First-principles data

According to r²SCAN, rhombohedral KBi2SbO6 (space group No. 146) has a largest squared coupling factor for thickness-extensional (TE) vibration of a plate of 37.6 %, a maximum longitudinal piezoelectric strain coefficient d of 32.7 pC/N, a piezoelectric coefficient e_33 along the direction of its maximum of 2.15 C m⁻², a max. g_33 over all orientations of 167.4 mV m/N, a hydrostatic charge constant (d_h) of 35.9 pC/N and a largest shear piezoelectric strain coefficient in any orientation of 28.3 pC/N.

According to HSE06@PBE, BiSbTe3 (space group Cc) has a calculated band gap E_g of 0.51 eV.

According to r²SCAN, Y5Bi3 (space group P63/mcm) has a formation energy per atom of -0.86 eV atom⁻¹.

At the PBE level, orthorhombic Cs2Li3GaO4 (space group No. 72) shows a density of 4.52 g/cc, an E_hull (compound itself excluded from the hull) of -17 meV/atom and an atomization energy per atom of 3.87 eV atom⁻¹.